Simulation summary

Task: estimate the rMS-RPBEl result for CsSbTe2 in R3m.
Answer: volume of the unit cell (hexagonal axes) 493.9 Å³, number of formula units Z 3 and volume per atom 41.16 Å³

Task: estimate the r2SCAN result for magnesium cadmium selenide (Mg2CdSe3) in Cc.
Answer: cell volume V (Z = 4) 647.8 Å³

Task: estimate the PBEsol result for alpha-Zn3P2.
Answer: cell volume (Z = 8) 713.3 Å³

Task: estimate the PBEsol result for the Nb-Pt-Al compound Nb2PtAl3 in P63/mmc.
Answer: volume of the conventional unit cell (Z = 2) 184.6 Å³

Task: estimate the PBE result for fcc Sb in Fm-3m.
Answer: conventional cell volume 109.5 Å³ and number of atoms in the cell 4

Q: What does rMS-RPBEl give for scandium hafnium nitride (Sc2HfN3) in Immm?
A: The unit-cell volume is 138.9 Å³, the number of formula units Z is 2 and the volume per atom is 11.58 Å³.

Task: estimate the PBEsol result for Mo8Cr in I4/mmm.
Answer: cell volume (18 atoms) 268.2 Å³ and volume per atom 14.90 Å³

Task: estimate the MACE-MPA-0 (machine-learned potential) result for B11 CuTi.
Answer: cell volume 57.64 Å³, number of atoms in the cell 4 and volume per atom 14.41 Å³

Task: estimate the SevenNet-l3i5 (machine-learned potential) result for the Li-Ir-Ga compound Li2IrGa in F-43m.
Answer: unit-cell volume 216.4 Å³ and number of atoms in the cell 16

Q: What does PBEsol give for the Co-Pt-Pd compound Co6PtPd in Cm?
A: The conventional cell volume is 560.4 Å³ and the number of formula units Z is 6.

Task: estimate the r2SCAN result for the Nb-Ni-Al compound NbNi4Al3 in R-3m.
Answer: unit cell volume (hexagonal axes) 300.5 Å³ and number of atoms in the cell 24

Q: What does PBEsol give for Al2AgO3Br in Cm?
A: The cell volume (Z = 2) is 208.2 Å³.